Calculated properties

PET-MAD-S 1.6 (machine-learned potential) run on Sr2Au2Sb in P4/mbm finished: cell volume V (Z = 2) = 277.8 Å³, volume per atom = 27.78 Å³
DFT-PBEsol run on Sn2S3Se in #44 finished: conventional cell volume = 572.8 Å³, number of formula units Z = 4
r²SCAN+rVV10 run on TiSnPo in P4/nmm finished: unit cell volume = 140.6 Å³, number of formula units Z = 2, volume per atom = 23.43 Å³
DFT-PBEsol run on AgNiPdSn intermetallic in #156 finished: unit cell volume = 71.62 Å³, number of atoms in the cell = 4
AM05 run on RuGa2 intermetallic in #70 finished: cell volume V (Z = 8) = 331.2 Å³, volume per atom = 13.80 Å³
DFT (LDA) run on MoSSe in #186 finished: conventional cell volume (Z = 2) = 109.1 Å³
DFT-HSE06 run on rhombohedral bismuth ferrite in #161 finished: volume of the unit cell (hexagonal axes, Z = 6) = 376.8 Å³
SevenNet-0 (machine-learned potential) run on germanium diphosphide (GeP2) in #205 finished: conventional cell volume = 217.2 Å³, number of formula units Z = 4, volume per atom = 18.10 Å³
PET-OMat-S (machine-learned potential) run on Y4RuPt3 intermetallic in #123 finished: unit cell volume = 167.8 Å³, number of formula units Z = 1, volume per atom = 20.98 Å³
DFT-PBEsol run on Hf3Te in Pm-3m finished: volume of the unit cell = 82.98 Å³, number of atoms in the cell = 4
DFT-r2SCAN run on Fe6GeSb3 in #63 finished: unit cell volume (40 atoms) = 647.2 Å³, volume per atom = 16.18 Å³
DFT-r2SCAN run on Cu2PbS2Se in #44 finished: unit cell volume = 264.9 Å³, number of atoms in the cell = 12, volume per atom = 22.08 Å³
DFT-PBEsol run on Hg2Zn3S4Se in #44 finished: volume of the conventional unit cell (20 atoms) = 441.9 Å³
DFT-HSE06 run on VNi7 in P-6m2 finished: unit cell volume = 84.82 Å³, number of atoms in the cell = 8
DFT-PBE run on barium strontium copper oxide (BaSrCu2O4) in #38 finished: volume of the unit cell (16 atoms) = 256.7 Å³
DFT-PBE run on Mn2Fe2PdNi3 in Pmmm finished: conventional cell volume = 99.77 Å³, number of atoms in the cell = 8
r²SCAN+rVV10 run on C8H7IO4 in #43 finished: volume of the conventional unit cell = 3594 Å³, number of formula units Z = 16, volume per atom = 11.23 Å³
r²SCAN+U run on potassium magnesium vanadium oxide (K2MgV2O7) in #136 finished: unit cell volume (48 atoms) = 795.8 Å³
DFT-r2SCAN run on Y3Cu2Sn4 intermetallic in #12 finished: unit cell volume = 427.0 Å³, number of formula units Z = 2
DFT-PBEsol run on Sr2B2SiO7 in #113 finished: volume of the conventional unit cell = 266.3 Å³, number of formula units Z = 2
B3LYP run on Li5Al3B2Te10 in #1 finished: volume of the unit cell = 633.2 Å³, number of formula units Z = 1
DFT-r2SCAN run on MoTiSiC3 in P3m1 finished: unit cell volume (Z = 1) = 72.51 Å³
r²SCAN+rVV10 run on La2RuCN2 in Immm finished: unit cell volume (Z = 2) = 187.2 Å³, volume per atom = 15.60 Å³
DFT-r2SCAN run on tin carbide (Sn13C) in #44 finished: unit cell volume (28 atoms) = 896.0 Å³, volume per atom = 32.00 Å³
DFT-PBE run on In2AlGa3N6 in Cm finished: unit-cell volume = 309.8 Å³, number of formula units Z = 2
PET-OMat-S (machine-learned potential) run on strontium copper ruthenium oxide (Sr3CuRuO6) in #15 finished: volume of the conventional unit cell (Z = 4) = 620.5 Å³
DFT-r2SCAN run on Ni5O6 in C2/m finished: unit-cell volume (22 atoms) = 208.3 Å³
DFT-r2SCAN run on copper (Cu) finished: cell volume V = 46.03 Å³, number of atoms in the cell = 4, volume per atom = 11.51 Å³
DFT-PBEsol run on Ge4SO7 in #146 finished: volume of the conventional unit cell (hexagonal axes, Z = 3) = 359.7 Å³
SevenNet-0 (machine-learned potential) run on CuBO2 in P21/c finished: cell volume = 190.6 Å³, number of atoms in the cell = 16
SOGGA run on cesium indium telluride (CsInTe2) in #5 finished: unit-cell volume = 778.7 Å³, number of formula units Z = 4
DFT-PBEsol run on TiAgGa in P63/mmc finished: unit cell volume (6 atoms) = 95.69 Å³